DFT results

We ran r²SCAN on Rb2NaLaF6 (I4/m) and found that its cell volume V (20 atoms) is 372.7 Å³.
When Cr2MnPt3Ni2 (#65) is calculated with PET-OMat-S (machine-learned potential) (remark: not the ground state), the cell volume is 215.6 Å³ and the number of atoms in the cell is 16.
We ran LDA on AlB2-type MgB2 (P6/mmm) and found that its cell volume V (3 atoms) is 27.57 Å³.
When B1 CdO is calculated with HSE06+D3(BJ), the unit cell volume (Z = 4) is 101.2 Å³.
When Ba4Zn6TlGaSn8 (#121) is calculated with HSE06, the conventional cell volume (40 atoms) is 1073 Å³ and the volume per atom is 26.81 Å³.
When B1 MgO is calculated with PET-MAD-S 1.6 (machine-learned potential), the unit-cell volume (8 atoms) is 74.23 Å³ and the volume per atom is 9.279 Å³.
When ZrV4N5 (#71) is calculated with GGA-PBEsol, the volume of the unit cell is 184.5 Å³ and the number of formula units Z is 2.
When Ba (Im-3m) is calculated with PBEsol, at 300 K with vibrations, on the crystal relaxed again in that, the volume of the conventional unit cell is 118.2 Å³ and the number of atoms in the cell is 2.
When LiGaSeS (#24) is calculated with GGA-PBEsol, the volume of the conventional unit cell (16 atoms) is 340.0 Å³.
When C7H8O (#4) is calculated with MACE-MPA-0+D3(BJ) (machine-learned potential), the conventional cell volume (Z = 2) is 303.9 Å³ and the volume per atom is 9.497 Å³.
When MoPt5 (#65) is calculated with PET-OMat-S (machine-learned potential), the cell volume V is 186.6 Å³, the number of formula units Z is 2 and the volume per atom is 15.55 Å³.
We ran r²SCAN on Sn2ClF3 (#198) and found that its unit cell volume is 479.8 Å³ and its number of formula units Z is 4.
When Nb7Ru (#139) is calculated with HSE06, the cell volume V (16 atoms) is 273.6 Å³ and the volume per atom is 17.10 Å³.
We ran OFR2 on AlInTe2 (P4/mmm) and found that its unit cell volume is 107.6 Å³ and its number of atoms in the cell is 4.
When LaPaO4 (P4/mmm) is calculated with r²SCAN, the cell volume V (6 atoms) is 84.12 Å³.
We ran r²SCAN on Sc5Co4Sn (#123) (remark: doubtful: it relaxed to a cell whose proportions differ from the given one's by over 8%) and found that its conventional cell volume (Z = 1) is 170.1 Å³.
We ran r²SCAN on In17RuMo2SbO36 (#1) and found that its cell volume is 693.1 Å³, its number of formula units Z is 1 and its volume per atom is 12.16 Å³.
We ran MS2 on KSrCO3F (#187) and found that its volume of the unit cell (Z = 1) is 112.5 Å³.
We ran PET-OMat-S (machine-learned potential) on CsCl-type VRu and found that its cell volume (Z = 1) is 27.16 Å³.
When TiCoC2 (P4/nmm) is calculated with r²SCAN, the unit-cell volume is 73.78 Å³ and the number of formula units Z is 2.
We ran r²SCAN on Sc2Zn3Al (#69) and found that its volume of the conventional unit cell (Z = 8) is 836.2 Å³ and its volume per atom is 17.42 Å³.
When CuAu-ordered Ga2PAs (#115) is calculated with GGA-PBE, the cell volume V is 89.72 Å³, the number of atoms in the cell is 4 and the volume per atom is 22.43 Å³.
When Sr2CuO3 (#71) is calculated with r²SCAN, the volume of the conventional unit cell (Z = 2) is 173.6 Å³.
When AgGd2Ge2 (#127) is calculated with GGA-PBE, the conventional cell volume is 225.2 Å³ and the number of formula units Z is 2.
When CoGe2 (#12) is calculated with GGA-PBEsol, the volume of the unit cell is 169.5 Å³ and the number of atoms in the cell is 12.
We ran PET-OMAD-S (machine-learned potential) on VWCAs (R3m) and found that its cell volume V (hexagonal axes) is 150.4 Å³ and its number of atoms in the cell is 12.
We ran PET-OMAD-S (machine-learned potential) on GaAl7N8 (P3m1) and found that its unit cell volume is 169.3 Å³ and its number of formula units Z is 1.
When zinc-blende AlSb is calculated with r2SCAN+rVV10, at 300 K with vibrations, the unit cell volume (8 atoms) is 234.9 Å³ and the volume per atom is 29.36 Å³.
When ZnSiN2 (#187) is calculated with LDA, the unit-cell volume (4 atoms) is 43.99 Å³ and the volume per atom is 11.00 Å³.
We ran GGA-PBE on KNiTaS3 (#63) and found that its cell volume is 481.4 Å³ and its number of formula units Z is 4.
We ran LDA+U on ZnCrF6 (#148) (remark: doubtful: it relaxed to a cell whose proportions differ from the given one's by over 8%) and found that its unit cell volume (hexagonal axes, Z = 3) is 255.3 Å³ and its volume per atom is 10.64 Å³.
When Ga3AlPAs3 (#156) is calculated with BLYP, the volume of the conventional unit cell is 196.2 Å³, the number of formula units Z is 1 and the volume per atom is 24.53 Å³.